Calculated properties

Within HISS, HfV2S2Se3Te in Cm (remark: another spin order may be lower) is found to have a magnetic moment of 2.48 μB per formula unit.